When Fe₂AsPTe₂ (P1̄) is calculated with DFT-HSE06, the unit-cell volume (Z = 2) is 203.3 Å³.

When Mo₂TaTi (Pmmm) is calculated with PET-OMAD-S (machine-learned potential), the unit-cell volume (4 atoms) is 63.37 Å³.

When TiNbGeSi3 (C2) is calculated with SevenNet-l3i5 (machine-learned potential), the cell volume V is 178.6 Å³ and the number of formula units Z is 2.

When AlWSe₄ (Cmmm) is calculated with DFT-r2SCAN, the volume of the unit cell (Z = 2) is 269.6 Å³.

We ran PET-OMat-S (machine-learned potential) on Pt₅Ni₃GeSi₇ (Pm) and found that its unit-cell volume is 230.0 Å³, its number of formula units Z is 1 and its volume per atom is 14.37 Å³.

We ran EAM (force field) on μ-Ni₆Ta₇ and found that its volume of the conventional unit cell (hexagonal axes) is 555.5 Å³ and its number of formula units Z is 3.

When Bi₂Pd₇IrSb₆ (P3̄m1) is calculated with DFT-r2SCAN, the cell volume (Z = 1) is 335.8 Å³.

We ran PET-OMat-S (machine-learned potential) on lutetium(III) fluoride (LuF₃) (P3̄m1) and found that its unit cell volume (Z = 1) is 55.30 Å³.

We ran DFT-PBE on Ni6BGa2 (P-62m) and found that its cell volume is 98.87 Å³ and its number of atoms in the cell is 9.

We ran PET-MAD-S 1.6 (machine-learned potential) on SnSi₄CGe₄ (R3m) and found that its conventional cell volume (hexagonal axes, 30 atoms) is 611.5 Å³ and its volume per atom is 20.38 Å³.

When copper aluminium ditelluride (CuAlTe₂) (Pmn2₁) is calculated with DFT-r2SCAN, the unit-cell volume (8 atoms) is 220.5 Å³.

We ran DFT-r2SCAN on Sn₆Au₂AgPt (P2₁/c) and found that its unit cell volume (20 atoms) is 471.2 Å³.

When CSi₇ (R3m) is calculated with DFT (LDA), the unit cell volume (hexagonal axes, Z = 3) is 409.9 Å³ and the volume per atom is 17.08 Å³.

We ran DFT-PBE on Ge₄BiSb₃Te₁₀ (Pm) and found that its volume of the conventional unit cell is 591.9 Å³ and its number of formula units Z is 1.

When WRu2Co3 (P3m1) is calculated with DFT-PBEsol, the conventional cell volume (6 atoms) is 74.27 Å³ and the volume per atom is 12.38 Å³.

When AgGaNb2S5 (P3m1) is calculated with r2SCAN+rVV10, the volume of the unit cell is 353.3 Å³ and the number of atoms in the cell is 18.

When ordered Sn₀.₃₇₅Ge₀.₆₂₅ (P3m1) is calculated with DFT-PBEsol, the volume of the conventional unit cell (8 atoms) is 216.6 Å³.

We ran r2SCAN+U on Co₈Ba₈O₂₃ (Cm) and found that its unit-cell volume is 1042 Å³ and its number of formula units Z is 2.

We ran DFT-HSE06 on BaSr2AlO4F (I4/mcm) and found that its volume of the conventional unit cell (Z = 4) is 533.4 Å³.

We ran vdW-DF3-opt2 on Sb₂Te₂S (R3̄m) and found that its unit cell volume (hexagonal axes) is 444.1 Å³ and its number of atoms in the cell is 15.

When Cr2MoMn (R-3m) is calculated with MACE-MPA-0 (machine-learned potential), the cell volume (hexagonal axes, Z = 3) is 156.3 Å³ and the volume per atom is 13.03 Å³.

When Ga₃NPSb (Imm2) is calculated with DFT-PBEsol, the volume of the conventional unit cell (12 atoms) is 229.7 Å³ and the volume per atom is 19.14 Å³.

We ran DFT-PBEsol on Ti3Ta2Ru4Cu (P4mm) and found that its unit cell volume is 145.8 Å³, its number of atoms in the cell is 10 and its volume per atom is 14.58 Å³.

We ran r2SCAN+rVV10 on Co₄P₄Se₃S (R3) and found that its unit-cell volume (hexagonal axes) is 505.9 Å³ and its number of atoms in the cell is 36.

We ran PBE+D3(BJ) on MoWTe₄ (Cm) and found that its cell volume is 292.7 Å³ and its number of formula units Z is 2.

When Nb₂Rb₃AsSe₁₁ (Cc) is calculated with r2SCAN+D4, the volume of the conventional unit cell is 2015 Å³ and the number of atoms in the cell is 68.

When VFeS₃ (R3c) is calculated with DFT-r2SCAN, the cell volume V (hexagonal axes) is 513.6 Å³ and the number of formula units Z is 6.

When NbSi4C5 (P3m1) is calculated with DFT-r2SCAN, the volume of the unit cell is 111.2 Å³ and the number of formula units Z is 1.

When Al₃IrHf₃Si₂ (P6̄2m) is calculated with DFT-r2SCAN, the cell volume V (Z = 1) is 148.0 Å³.

When ordered Hg₀.₂₅Zn₀.₇₅Se (P3m1) is calculated with PET-OMAD-S (machine-learned potential), the volume of the unit cell is 191.0 Å³ and the number of atoms in the cell is 8.

We ran vdW-DF3-opt1 on PdTiSi (P6̄m2) and found that its cell volume (3 atoms) is 43.66 Å³.

We ran SG4 on epsilon-tantalum(III) nitride (P6̄2m) and found that its unit cell volume is 67.30 Å³ and its number of atoms in the cell is 6.